Computed values

[r²SCAN] Mo2CoNi (space group #47): net magnetic moment = 0.00 μB per formula unit
[r2SCAN+rVV10] Th3ON3Br (space group Cmcm): magnetic moment = 0.00 μB/formula unit
[PBEsol+SOC] TbPt4Au (space group #216) (remark: another spin order may be lower): magnetic moment per formula unit = 6.07 μB
[r2SCAN+rVV10] Li2WCl6 (space group #12) (remark: the magnetic order is undecided): total magnetic moment per formula unit = 0.00 Bohr magnetons